crystal, symmetry, method, result
Ni2Pd7Te, C2/m, r²SCAN, ΔEf -0.05 eV atom⁻¹
NiFeTeO6, P42nm, r²SCAN+U, energy above the convex hull 49 meV atom⁻¹; crystallographic density Dx 5.92 g/cm3; formation energy with SOC -1.250 eV atom⁻¹